CrB-type YSi
functional: isotropic Eliashberg theory in PBEsol
superconducting transition temperature from isotropic Eliashberg theory: 0.0 K

LaIn₂ [Imma]
functional: isotropic Eliashberg theory in PBEsol
superconducting transition temperature from isotropic Eliashberg theory: 0.3 K